Simulation summary

post-perovskite SnCaO$_{3}$ was studied in r2SCAN, where its cell volume (Z = 4) equals 243.6 Å³ and its volume per atom equals 12.18 Å³.

CaRhP (I41md) was studied in PET-MAD-S 1.6 (machine-learned potential), where its cell volume (Z = 4) equals 230.7 Å³.

Within PET-OMat-S (machine-learned potential), Ni$_{4}$PtMn$_{2}$Fe (Pmmm) (remark: not the ground state) is found to have a cell volume of 96.47 Å³ and a number of formula units Z of 1.

Within PBE+U, Fe$_{4}$YBa$_{2}$O$_{8}$ (Cmmm) is found to have a cell volume (30 atoms) of 434.4 Å³.

MgSb2O6 (P42/mnm) was studied in r2SCAN, where its cell volume (18 atoms) equals 201.8 Å³.

Within r2SCAN, BaZrNbSe5 (P-1) is found to have a cell volume (64 atoms) of 1871 Å³.

PdSnB$_{2}$O$_{6}$ (P$\bar{1}$) was studied in r2SCAN, where its cell volume (Z = 1) equals 105.2 Å³ and its volume per atom equals 10.52 Å³.

Cs2LiMgInSn3 (C2/m) was studied in r2SCAN, where its cell volume equals 1264 Å³ and its number of formula units Z equals 4.

Au3Hg2 (I4/mmm) was studied in HSE06, where its cell volume (10 atoms) equals 190.8 Å³.

Cu$_{3}$Ni$_{7}$ (C2/m) was studied in MACE-MPA-0 (machine-learned potential), where its cell volume equals 224.6 Å³ and its number of atoms in the cell equals 20.

Within MACE-MPA-0 (machine-learned potential), Ru$_{2}$NaKO$_{6}$ (C2/c) (remark: not the ground state; doubtful: it relaxed to a cell whose proportions differ from the given one's by over 8%) is found to have a cell volume of 738.0 Å³ and a number of atoms in the cell of 40.

3R-CuScO$_{2}$ was studied in r2SCAN, where its cell volume (hexagonal axes) equals 153.9 Å³, its number of formula units Z equals 3 and its volume per atom equals 12.82 Å³.

V$_{2}$Se$_{5}$ (Pbam) was studied in PBEsol, where its cell volume equals 315.2 Å³ and its number of atoms in the cell equals 14.

Within PBE, PbTiO3 (Amm2) is found to have a cell volume of 130.4 Å³ and a number of atoms in the cell of 10.

ZrGe (F$\bar{4}$3m) was studied in LDA, where its cell volume equals 214.7 Å³ and its number of atoms in the cell equals 8.

ScBiO3 (C2/m) was studied in WC, where its cell volume equals 283.5 Å³ and its number of formula units Z equals 4.